First-principles data

Q: What does r²SCAN give for LiEu2Si3 in C2/m?
A: The plasma frequency is 1.59 eV, the rms Fermi velocity is 1.98 ×10⁵ m/s, the resistivity times mean free path is 43.1 ×10⁻¹⁶ Ω m², the lowest plasma frequency is 1.16 eV, the highest plasma frequency is 1.97 eV and the resistivity times mean free path along best axis is 28.7 ×10⁻¹⁶ Ω m².

Q: What does r²SCAN give for Al16Ni3Sc4 in P4/mmm, no. 123?
A: The plasma frequency is 3.04 eV, the rms Fermi velocity is 4.75 ×10⁵ m/s, the resistivity times mean free path is 27.5 ×10⁻¹⁶ Ω m², the lowest plasma frequency is 2.04 eV, the highest plasma frequency is 3.43 eV and the resistivity times mean free path along best axis is 22.3 ×10⁻¹⁶ Ω m².

Q: What does r²SCAN give for Co12P7V2 in P-6, no. 174?
A: The plasma frequency is 1.28 eV, the rms Fermi velocity is 1.75 ×10⁵ m/s, the resistivity times mean free path is 58.7 ×10⁻¹⁶ Ω m², the lowest plasma frequency is 1.18 eV, the highest plasma frequency is 1.46 eV and the resistivity times mean free path along best axis is 42.6 ×10⁻¹⁶ Ω m².

Q: What does r²SCAN give for C3Cu3Mn2Sc4 in C2/c, no. 15?
A: The plasma frequency is 1.84 eV, the rms Fermi velocity is 2.24 ×10⁵ m/s, the resistivity times mean free path is 36.7 ×10⁻¹⁶ Ω m², the lowest plasma frequency is 1.65 eV, the highest plasma frequency is 2.07 eV and the resistivity times mean free path along best axis is 32.7 ×10⁻¹⁶ Ω m².

Task: estimate the r²SCAN result for CaGa5Pd2 in Immm, no. 71.
Answer: plasma frequency 5.30 eV, rms Fermi velocity 8.76 ×10⁵ m/s, resistivity times mean free path 16.1 ×10⁻¹⁶ Ω m², lowest plasma frequency 4.66 eV, highest plasma frequency 5.78 eV and resistivity times mean free path along best axis 14.0 ×10⁻¹⁶ Ω m²

Q: What does r²SCAN give for Ag10CaGa2 in Fmmm, no. 69?
A: The plasma frequency is 5.45 eV, the rms Fermi velocity is 8.63 ×10⁵ m/s, the resistivity times mean free path is 15.0 ×10⁻¹⁶ Ω m², the lowest plasma frequency is 5.13 eV, the highest plasma frequency is 5.65 eV and the resistivity times mean free path along best axis is 13.8 ×10⁻¹⁶ Ω m².

Task: estimate the r²SCAN result for Ga6PdY in P4/mmm, no. 123.
Answer: plasma frequency 5.03 eV, rms Fermi velocity 8.19 ×10⁵ m/s, resistivity times mean free path 17.1 ×10⁻¹⁶ Ω m², lowest plasma frequency 3.62 eV, highest plasma frequency 5.60 eV and resistivity times mean free path along best axis 14.0 ×10⁻¹⁶ Ω m²

Q: What does r²SCAN give for BaCa2Zn in P4mm, no. 99?
A: The plasma frequency is 2.99 eV, the rms Fermi velocity is 4.18 ×10⁵ m/s, the resistivity times mean free path is 24.8 ×10⁻¹⁶ Ω m², the lowest plasma frequency is 2.35 eV, the highest plasma frequency is 3.27 eV and the resistivity times mean free path along best axis is 20.8 ×10⁻¹⁶ Ω m².

Q: What does r²SCAN give for Mo3V5 in P4/mmm, no. 123?
A: The plasma frequency is 6.59 eV, the rms Fermi velocity is 4.65 ×10⁵ m/s, the resistivity times mean free path is 5.94 ×10⁻¹⁶ Ω m², the lowest plasma frequency is 5.59 eV, the highest plasma frequency is 7.04 eV and the resistivity times mean free path along best axis is 5.08 ×10⁻¹⁶ Ω m².

Q: What does r²SCAN give for Ge2Pd2PtRh in Pmc2_1, no. 26?
A: The plasma frequency is 3.03 eV, the rms Fermi velocity is 4.74 ×10⁵ m/s, the resistivity times mean free path is 26.8 ×10⁻¹⁶ Ω m², the lowest plasma frequency is 2.09 eV, the highest plasma frequency is 3.71 eV and the resistivity times mean free path along best axis is 18.6 ×10⁻¹⁶ Ω m².

Task: estimate the r²SCAN result for B4Co4NbY in P4/mmm, no. 123.
Answer: plasma frequency 3.78 eV, rms Fermi velocity 3.13 ×10⁵ m/s, resistivity times mean free path 11.7 ×10⁻¹⁶ Ω m², lowest plasma frequency 3.64 eV, highest plasma frequency 4.05 eV and resistivity times mean free path along best axis 10.6 ×10⁻¹⁶ Ω m²

Task: estimate the r²SCAN result for AgSc2Zr in P4/mmm, no. 123.
Answer: plasma frequency 3.94 eV, rms Fermi velocity 3.59 ×10⁵ m/s, resistivity times mean free path 11.9 ×10⁻¹⁶ Ω m², lowest plasma frequency 3.33 eV, highest plasma frequency 4.21 eV and resistivity times mean free path along best axis 10.6 ×10⁻¹⁶ Ω m²

Task: estimate the r²SCAN result for CuGa6Y in P4/mmm, no. 123.
Answer: plasma frequency 4.59 eV, rms Fermi velocity 8.88 ×10⁵ m/s, resistivity times mean free path 22.2 ×10⁻¹⁶ Ω m², lowest plasma frequency 3.44 eV, highest plasma frequency 5.07 eV and resistivity times mean free path along best axis 18.7 ×10⁻¹⁶ Ω m²

Q: What does r²SCAN give for AgIrMgZn in F-43m, no. 216?
A: The plasma frequency is 6.70 eV, the rms Fermi velocity is 8.95 ×10⁵ m/s and the resistivity times mean free path is 10.3 ×10⁻¹⁶ Ω m².

Task: estimate the r²SCAN result for In4Ir2Zr5 in Pbam, no. 55.
Answer: plasma frequency 2.87 eV, rms Fermi velocity 5.17 ×10⁵ m/s, resistivity times mean free path 32.6 ×10⁻¹⁶ Ω m², lowest plasma frequency 1.36 eV, highest plasma frequency 4.46 eV and resistivity times mean free path along best axis 14.3 ×10⁻¹⁶ Ω m²

Task: estimate the r²SCAN+U result for quadruple perovskite Cu3Mn4O12Pr.
Answer: plasma frequency 2.04 eV, rms Fermi velocity 3.38 ×10⁵ m/s, resistivity times mean free path 42.6 ×10⁻¹⁶ Ω m² and spin polarisation of current 100 %